Simulation summary

| crystal | space group | functional | remark | result |
|---|---|---|---|---|
| ZnMn2F6 | P42/mnm | r2SCAN+U | - | conventional cell volume (18 atoms) 227.2 Å³ |
| Al2AsIn2PSb2 | Cm, monoclinic | HISS | - | cell volume 440.3 Å³; number of formula units Z 2 |
| La2ScSn | P4/mmm, tetragonal | r2SCAN | - | volume of the unit cell (Z = 1) 116.8 Å³ |
| BaCaCuGa | R3m, rhombohedral | SOGGA11 | - | unit cell volume (hexagonal axes, Z = 3) 456.2 Å³ |
| CsK3BeBi2 | R3m | PET-OMat-S (machine-learned potential) | - | volume of the conventional unit cell (hexagonal axes) 968.2 Å³; number of formula units Z 3; volume per atom 46.10 Å³ |
| F6MoNa | Fm-3m, cubic | PBEsol | - | volume of the conventional unit cell (Z = 4) 586.3 Å³ |
| AlCu3Ni3Pt | R3m, rhombohedral | EAM (force field) | - | cell volume (hexagonal axes, 24 atoms) 292.4 Å³ |
| TaTi | P3m1, trigonal | PET-OMat-S (machine-learned potential) | - | unit cell volume (6 atoms) 108.2 Å³; volume per atom 18.04 Å³ |
| Br3ClIn4 | Cm, monoclinic | r2SCAN | - | unit-cell volume (16 atoms) 511.4 Å³; volume per atom 31.96 Å³ |
| Al5As4In2P3 | R3m, rhombohedral | HSE06 | - | unit-cell volume (hexagonal axes, 42 atoms) 979.9 Å³ |
| InAl5N3As3 | P3m1 | PET-OMAD-S (machine-learned potential) | - | cell volume V (12 atoms) 195.7 Å³; volume per atom 16.31 Å³ |
| IrMoPtTa | Pmmm, orthorhombic | MS-PBEl | - | unit cell volume 60.80 Å³; number of atoms in the cell 4; volume per atom 15.20 Å³ |
| MoSe2Te4W2 | P3m1, trigonal | r2SCAN+rVV10 | - | cell volume V 222.7 Å³; number of atoms in the cell 9; volume per atom 24.75 Å³ |
| BiBr3 | R-3, rhombohedral | SCAN+rVV10 | - | unit cell volume (hexagonal axes, Z = 6) 840.5 Å³ |
| HgI6Mg2 | C2/m, monoclinic | r2SCAN+rVV10 | - | unit cell volume 632.4 Å³; number of formula units Z 2 |
| IO3Rb | Pmn21, orthorhombic | PBEsol | - | unit cell volume 179.6 Å³; number of atoms in the cell 10 |
| LaS8ScTa2 | Cm, monoclinic | r2SCAN+rVV10 | - | conventional cell volume 566.5 Å³; number of formula units Z 2 |
| Ca6Cr2O | Fm-3m, cubic | PBEsol | not the ground state | cell volume 971.8 Å³; number of atoms in the cell 36 |
| S4Sc6Zn | C2/m, monoclinic | r2SCAN | - | cell volume 422.0 Å³; number of formula units Z 2 |
| CsLi2Au3Br6 | C2/m | PBEsol | - | unit cell volume 768.6 Å³; number of atoms in the cell 24; volume per atom 32.02 Å³ |
| CY3 | Immm, orthorhombic | HSEsol | - | unit-cell volume (Z = 2) 201.2 Å³; volume per atom 25.15 Å³ |
| HMnNb | P4/nmm, tetragonal | r2SCAN | - | unit-cell volume 72.42 Å³; number of atoms in the cell 6; volume per atom 12.07 Å³ |
| Mg2CoB6 | Pbam | r2SCAN | - | cell volume V 312.8 Å³; number of atoms in the cell 36 |
| CrGa3N3V5 | C2/m, monoclinic | r2SCAN | - | volume of the conventional unit cell 559.7 Å³; number of atoms in the cell 48 |
| H2Hf3S2 | I-4m2, tetragonal | r2SCAN | - | unit cell volume (14 atoms) 197.1 Å³; volume per atom 14.08 Å³ |
| Co2Fe4Ti7 | C2/m, monoclinic | r2SCAN | doubtful | cell volume V 364.1 Å³; number of formula units Z 2; volume per atom 14.01 Å³ |
| AtCu | F-43m, cubic | LAK | - | volume of the conventional unit cell (Z = 4) 259.7 Å³; volume per atom 32.46 Å³ |
| C13H14AgF3N2O5S | P-1, triclinic | r2SCAN+rVV10 | - | cell volume V 791.7 Å³; number of atoms in the cell 78 |
| MoNbS8W2 | Pmm2, orthorhombic | LDA | - | volume of the conventional unit cell (Z = 1) 205.5 Å³ |
| C16H17NO2 | P-1, triclinic | r2SCAN+rVV10 | - | cell volume (Z = 2) 610.6 Å³ |
| As2LaRh2 | I4/mmm, tetragonal | r2SCAN | - | unit cell volume (Z = 2) 191.0 Å³ |
| AlScSe3 | Cmc21, orthorhombic | rev-vdW-DF2 | - | cell volume V 471.4 Å³; number of atoms in the cell 20 |